SrAgIn$_{5}$ (P4/mmm) by r²SCAN -> E$_{hull}$ 60 meV per atom, cohesive energy 2.63 eV atom⁻¹, electronic density of states at the Fermi level N(E$_{F}$) 0.45 per eV per atom, bare linear specific-heat coefficient γ$_{b}$ 7.42 mJ/(mol K²), theoretical density 6.95 g/cc
InAs (P42/mnm) by PBEsol -> lowest zone-center optical phonon frequency (negative if imaginary) 14.39 cm-1, α$_{V}$/3 (300 K) 4.262 10⁻⁶/K, macroscopic Grüneisen parameter at room temperature 0.485, isobaric heat capacity at room temperature 47.74 J/(mol K), S(298.15 K) 79.82 J/(mol K) [measured: InAs (F-43m): Grüneisen parameter 0.54 (298 K), standard entropy 74.5 J/(mol K) (298 K); InAs (cubic, F-43m): heat capacity 47.78 J/(mol K); InAs (zincblende, F-43m): linear thermal expansion coefficient 4.5 10⁻⁶/K (300 K)]